Crystal, Space group, Case, Theory, Result, measured
3C-AlN, -, "+2% (001) biaxial strain, out-of-plane dimension fixed", PBEsol, "energy relative to the unstrained cell 11.10 meV/atom; mean in-plane stress, positive in tension 8.233 GPa", -
K2 Li1 Pa3 S8, Cm, -, r2SCAN+rVV10, net moment 0.1 μB/atom, -
O2 Th1, Pnma, -, r2SCAN, elastic constant (C44) 42.5 GPa; elastic constant (C55) 64.5 GPa; elastic constant (C66) 89.4 GPa, -
In1 Li1 S2, P-4m2, -, HSEsol, calculated band gap 2.9 eV, In1 Li1 S2 (Pna21): band gap = 3.6 eV